Within r2SCAN, ZrP (Fm-3m) is found to have a permittivity at 633 nm (ε1) of -0.48 and a permittivity at 633 nm (ε2) of 6.9.